First-principles data

The v_{O} defect in monoclinic GaAlO₃ [C2/m] (lattice site 4i, frac. coords [0.5, 0, 0.24]) was studied in HSE06 (remark: further charges may be stable), where its transition level above valence band (+2/0) equals 1.97 eV and its transition level below conduction band (+2/0) equals 3.21 eV.
The K_{Ba} defect in BaAl(BO₃)F₂ (BABF) [P-62c] was studied in r2SCAN with HSE06 band edges (remark: further charges may be stable), where its transition level above valence band (0/-1) equals 1.74 eV and its transition level below conduction band (0/-1) equals 6.57 eV.
The v_{S} defect in perovskite calcium zirconium sulfide (crystallographic site 4c, frac. coords. [0.46, 0.25, 0.63]) was studied in HSE06 (remark: further charges may be stable), where its transition level above valence band (+2/+1) equals 2.01 eV, its transition level below conduction band (+2/+1) equals 0.01 eV, its transition level above valence band (+1/0) equals 2.03 eV and its transition level below conduction band (+1/0) equals 0.00 eV.
Ge on Ca's site in CaGe2O5 [Pbam] was studied in HSE06, where its transition level above valence band (+2/0) equals 2.94 eV and its transition level below conduction band (+2/0) equals 1.94 eV.